r2SCAN meta-GGA gives Hf/Zr site exchange in Hf$_2$ZrCu$_6$ (P6/mmm) (charge: 0) a close anti-site pair energy of 0.00 eV. r2SCAN+rVV10 gives Cs6MgCl8 (Fm-3m) a conduction-band density-of-states effective mass of 0.57 m_0, an effective DOS N$_c$ (T = 300 K) of 1.1e+19 cm⁻³, an energy separation between the two lowest conduction bands of 1.18 eV, a hole effective mass of 3.1 m_0, a density of states effective mass of holes of 10 m_0 and an effective density of states in the valence band at room temperature of 8.4e+20 cm⁻³. r2SCAN+rVV10 predicts that Ce(H$_2$PO$_2$)$_3$·H$_2$O (P$\bar{1}$) has a conduction-band density-of-states effective mass of 25 m_0, an effective DOS N$_c$ (T = 300 K) of 3.2e+21 cm⁻³, a CB1–CB2 separation within the CBM spin channel of 0.01 eV, a separation between the spin-up and spin-down conduction band minima of 0.85 eV, a density of states effective mass of holes of 25 m_0 and an effective density of states in the valence band at room temperature of 3.2e+21 cm⁻³. r2SCAN+DMFT at 600 K with a fixed double counting predicts that MnFe$_3$Al (P2$_1$/c) has a magnetic-ion contribution to the states at the poorer edge of the DMFT gap (0 if there is no gap or a wide band sets it) of 0.00 %. HSE06+SOC predicts that the junction between In$_{0.125}$Ga$_{0.875}$As$_{0.375}$P$_{0.625}$ and Ga$_{0.6875}$Al$_{0.3125}$P, coherently strained to (110)-oriented In$_{0.0625}$Al$_{0.9375}$P has a conduction band offset (Ga0.6875Al0.3125P relative to In0.125Ga0.875As0.375P0.625) of -0.108 eV, a valence band offset (In0.125Ga0.875As0.375P0.625 relative to Ga0.6875Al0.3125P) of 0.517 eV, a theoretical band gap E$_g$ of In$_{0.125}$Ga$_{0.875}$As$_{0.375}$P$_{0.625}$ of 1.791 eV and a theoretical band gap E$_g$ of Ga0.6875Al0.3125P of 2.200 eV. r2SCAN+rVV10 predicts that K$_2$TbDyTe$_4$ (P2/m) has a hole mass along the a-axis of 0.37 m_0, a hole eff. mass (b direction) of 0.37 m_0 and an effective mass of holes along c* of 2.2 m_0. Ziman's formula (on r2SCAN's electron-phonon coupling, with PBEsol's spin-orbit correction) gives Th$_3$Ru$_2$Al$_4$ (P$\bar{6}$2m) (spin-orbit: if heavy) a phonon-limited (1/ρ)(dρ/dT) at room temperature of 0.350 % per K. HSE06 hybrid DFT predicts that C$_{15}$H$_{10}$BrFO (P$\bar{1}$) has a theoretical E$_g$ (direct) of 2.94 eV and a theoretical fundamental gap including spin–orbit effects of 2.94 eV. r2SCAN+rVV10 predicts that tetragonal LaBiOS$_2$ has an absolute value of the nuclear quadrupole coupling constant of bismuth of 622 MHz, a highest nuclear quadrupole resonance frequency of bismuth of 104 MHz, an electric field gradient (EFG) V$_{zz}$ at oxygen nuclei of 0.96 ×10²¹ V/m², a (V$_{xx}$ − V$_{yy}$)/V$_{zz}$ at the O site of 0.00, an absolute value of the nuclear quadrupole coupling constant of oxygen of 0.593 MHz and a highest nuclear quadrupole resonance frequency of oxygen of 0.178 MHz. r2SCAN+rVV10 gives the rhombohedral NaScO$_2$(10$\bar{1}$1)/hexagonal MoS$_2$(0001) interface, fit 2 a work of interfacial separation of 0.328 J/m2, a shortest nearest-neighbour distance across the interface of 2.71 Å and a dipole potential step across the interface of -0.737 eV. HSE06 hybrid DFT gives PtAu (Pm$\bar{3}$m) a theoretical energy gap of 0.00 eV. Experiment gives Au0.5Pt0.5 (alloy) a band gap of 0 eV (metallic, no gap). r2SCAN+rVV10 predicts that Au(001) on top of zinc blende-type SiC(110) (remark: this method failed its lab check) has a work of separation (WoS) of 2.27 J/m2, a work of adhesion (limited to the metal's work of cohesion) of 2.27 J/m2 and a θ$_c$ of 51 deg. Experiment gives Au on SiC a work of adhesion of 0.26 J/m² (1423 K, liquid metal). r2SCAN with HSE06 band edges predicts that F on O's site in LaAuO (P4/nmm) (remark: further charges may be stable; The perfect crystal gains by a distortion that a defect or a carrier set off in another calculation, so it is probably unstable at 0 K, and these numbers are for the undistorted form; Its formation energy is below zero at every Fermi level, so either the crystal takes up this defect in bulk, or a competing phase that would limit it isn't listed) has a (0/+) level relative to the valence band maximum of 0.37 eV and a (0/+) level's depth below the conduction band minimum of 0.01 eV. vdW-DF-cx predicts that Cs$_2$LaBiS$_4$ (P2/m) has a heat of formation of -1.59 eV atom⁻¹. r2SCAN+rVV10 gives Rb$_2$KNpCl$_6$ (P2$_1$/c) a magnitude of the Np spin magnetic moment with spin-orbit coupling of 3.55 Bohr magnetons and a spin contribution to the total magnetic moment with SOC of 3.88 μB per formula unit. r2SCAN meta-GGA predicts that PuRhHg (Cmcm) has an unscreened Drude ħω_p of 1.88 eV, an unscreened plasma energy (minimum over polarisation directions) of 1.59 eV, a lowest volume plasmon energy E$_p$ of 12.11 eV, a −ε$_1$/ε$_2$ at 633 nm of 0.04, a fraction of incident sunlight absorbed by an opaque specimen of 41 % and a visible light transmittance of a 10 nm film of 22 %. DFT (PBEsol) gives TiSe2 (P42/mnm) a lowest optical phonon frequency at Γ (imaginary shown as negative) of 28.99 cm^-1. MS2 gives a sheet of SnBr2 (P-3m1) (4 layers) a surface electron affinity (EA) of 4.22 eV. r2SCAN meta-GGA predicts that Ba$_4$SiGeS$_4$Se$_4$ (Pm) (+0.75% strain applied along the [010] axis) has a lowest optical phonon frequency at Γ (imaginary shown as negative) of 49.61 cm^-1, an average ε$_∞$ of 4.803 and a static refractive index n(0) averaged over directions of 2.192. r2SCAN+rVV10 predicts that C$_{17}$H$_7$BrMnNO$_4$ (P$\bar{1}$) has an electric field gradient (EFG) V$_{zz}$ at nitrogen nuclei of -4.51 ×10²¹ V/m², a (V$_{xx}$ − V$_{yy}$)/V$_{zz}$ at the N site of 0.09, an absolute value of the nuclear quadrupole coupling constant of nitrogen of 2.23 MHz, a highest nuclear quadrupole resonance frequency of nitrogen of 1.72 MHz, an electric field gradient (EFG) V$_{zz}$ at manganese nuclei of 5.66 ×10²¹ V/m² and a (V$_{xx}$ − V$_{yy}$)/V$_{zz}$ at the Mn site of 0.77. r2SCAN meta-GGA predicts that Sr$_3$OsN$_3$ (Cmcm) has a maximum sphere-projected spin moment of 0.28 Bohr magnetons. r2SCAN+rVV10 gives BaAuSb (I4$_1$md) a fraction of incident sunlight absorbed by an opaque specimen of 56 %, a visible light transmittance of a 10 nm film of 31 %, a width of the hyperbolic region of 0.00 eV and a mean imaginary dielectric constant ε₂ due to interband transitions at wavelengths of 800 to 2500 nm of 8.1. r2SCAN+U+rVV10 predicts that Cs$_2$MoSCl$_5$ (I4mm) has an electric field gradient (EFG) V$_{zz}$ at cesium nuclei of 3.82 ×10²¹ V/m², a (V$_{xx}$ − V$_{yy}$)/V$_{zz}$ at the Cs site of 0.24, an absolute value of the nuclear quadrupole coupling constant of cesium of 0.317 MHz, a highest nuclear quadrupole resonance frequency of cesium of 0.067 MHz, an electric field gradient (EFG) V$_{zz}$ at molybdenum nuclei of -1.23 ×10²¹ V/m² and a (V$_{xx}$ − V$_{yy}$)/V$_{zz}$ at the Mo site of 0.03. r2SCAN meta-GGA gives Ba$_3$Nb$_2$O$_5$S$_2$ (I4/mmm) an incompressibility of 101 GPa.